DFT results

At the hybrid DFT (HSE06) level, monoclinic SnSiS3 (C2/m, monoclinic) shows a calculated least direct gap of 2.23 eV and a calculated band gap with spin-orbit coupling of 2.03 eV. At the r2SCAN+U level, rhombohedral V2Mo2O11 (R-3m, rhombohedral) shows a calculated least direct gap of 1.33 eV. At the hybrid DFT (HSE06) level, monoclinic Li2Ni3TeO8 (C2/m, monoclinic) shows a calculated least direct gap of 2.07 eV and a calculated band gap with spin-orbit coupling of 1.79 eV. At the hybrid DFT (HSE06) level, monoclinic KNa3MoO5 (C2/m, monoclinic) shows a calculated least direct gap of 4.51 eV and a calculated band gap with spin-orbit coupling of 4.50 eV. According to hybrid DFT (HSE06), monoclinic Rb3HSe2O8 (TRHSe) (C2/m, monoclinic) has a calculated least direct gap of 5.95 eV and a calculated band gap with spin-orbit coupling of 5.95 eV. According to hybrid DFT (HSE06), Rb3KU2Te6 (C2/m) has a calculated least direct gap of 1.81 eV. According to hybrid DFT (HSE06), SrTeO4 (I41/a) has a calculated least direct gap of 4.34 eV, a calculated band gap with spin-orbit coupling of 4.34 eV and a calculated least direct gap with spin-orbit coupling of 4.34 eV. According to hybrid DFT (HSE06), monoclinic KPrP4O12 (P21, monoclinic) (remark: 4f levels left out) has a calculated least direct gap of 7.40 eV. At the r2SCAN0 level, cubic Na2WO4 (sodium wolframate) (Fd-3m, cubic) shows a calculated least direct gap of 7.99 eV. According to hybrid DFT (HSE06), tetragonal Ra2HfSe4 (I4/mmm, tetragonal) has a calculated least direct gap of 1.39 eV, a calculated band gap with spin-orbit coupling of 1.18 eV and a calculated least direct gap with spin-orbit coupling of 1.18 eV. According to hybrid DFT (HSE06), monoclinic SrSn3S4 (Pm, monoclinic) has a calculated least direct gap of 1.15 eV. According to hybrid DFT (HSE06), monoclinic Rb2Nd2NpS6 (C2/m, monoclinic) (remark: 4f levels left out) has a calculated least direct gap of 2.96 eV. At the r2SCAN+rVV10 level, PtC8H12S4 (P-1) shows a calculated least direct gap of 0.45 eV and a calculated band gap with spin-orbit coupling of 0.46 eV. According to hybrid DFT (HSE06), triclinic InI2Br (P-1, triclinic) has a calculated least direct gap of 2.74 eV, a calculated band gap with spin-orbit coupling of 2.45 eV and a calculated least direct gap with spin-orbit coupling of 2.60 eV. At the hybrid DFT (HSE06) level, monoclinic C7H5MgNO5 (P21/c, monoclinic) shows a calculated least direct gap of 4.57 eV and a calculated band gap with spin-orbit coupling of 4.57 eV. According to r2SCANh, Ge3Te2Se (P3m1) has a calculated least direct gap of 1.22 eV, a density of 5.71 g/cm³ and an energy above competing phases of 72 meV/atom.